Computed values

| compound | symmetry | theory | result |
|---|---|---|---|
| tetragonal ILaO | P4/nmm | r2SCAN+rVV10 | modulus of elasticity in shear 23.3 GPa; Young's modulus (Y) 56.5 GPa; Poisson's ratio 0.21; ρ 5.94 g/cc; bulk modulus of elasticity 23.9 GPa; universal anisotropy index (5G_V/G_R + K_V/K_R − 6) 2.8 |
| tetragonal O4PtSr2 | I41/acd | r²SCAN | modulus of elasticity in shear 29.2 GPa; Young's modulus (Y) 81.8 GPa; Poisson's ratio 0.40; ρ 7.34 g/cc; bulk modulus of elasticity 136 GPa; universal anisotropy index (5G_V/G_R + K_V/K_R − 6) 13 |
| tetragonal Be3Ir2 | I4/mmm | GGA-PBEsol | modulus of elasticity in shear 135 GPa; Young's modulus (Y) 341 GPa |
| tetragonal Al2Cu2HfNi2Zr | P-4m2 | r²SCAN | modulus of elasticity in shear 56.7 GPa; Young's modulus (Y) 152 GPa; Poisson's ratio 0.34; ρ 8.24 g/cc; bulk modulus of elasticity 157 GPa; universal anisotropy index (5G_V/G_R + K_V/K_R − 6) 0.37 |
| monoclinic LaO11Ta3Ti | C2 | r²SCAN | modulus of elasticity in shear 70.4 GPa; Young's modulus (Y) 187 GPa; Poisson's ratio 0.33; ρ 7.31 g/cc; bulk modulus of elasticity 181 GPa; universal anisotropy index (5G_V/G_R + K_V/K_R − 6) 1.1 |
| tetragonal CaGe2PdRh | I-4m2 | r²SCAN | modulus of elasticity in shear 41.8 GPa; Young's modulus (Y) 111 GPa; Poisson's ratio 0.32; ρ 7.21 g/cc; bulk modulus of elasticity 104 GPa; universal anisotropy index (5G_V/G_R + K_V/K_R − 6) 0.24 |
| rhombohedral AlAu6Ba2Zn | R-3m | r²SCAN | modulus of elasticity in shear 18.0 GPa; Young's modulus (Y) 49.6 GPa; Poisson's ratio 0.38; ρ 10.6 g/cc; bulk modulus of elasticity 68.5 GPa; universal anisotropy index (5G_V/G_R + K_V/K_R − 6) 1.6 |
| tetragonal AlFe6Ge | P4/mmm | r²SCAN | modulus of elasticity in shear 66.8 GPa; Young's modulus (Y) 176 GPa; Poisson's ratio 0.32; ρ 7.44 g/cc; bulk modulus of elasticity 163 GPa; universal anisotropy index (5G_V/G_R + K_V/K_R − 6) 3.1 |